Simulation summary

Crystal  Symmetry  Method  Unit-cell volume (hexagonal axes, 15 atoms) [Å³]
rhombohedral Hf2Ti2Ru  R-3m  HISS  270.0